First-principles data

We ran DFT (r2SCAN) on Sc₅RhZn₄ in P4/mmm and found that its width of the photon-energy range with hyperbolic dispersion is 0.00 eV and its mean interband ε″ (800–2500 nm) is 12. We ran r2SCAN+rVV10 on Ca₂AuBi in P4/mmm and found that its width of the photon-energy range with hyperbolic dispersion is 0.84 eV and its mean interband ε″ (800–2500 nm) is 11.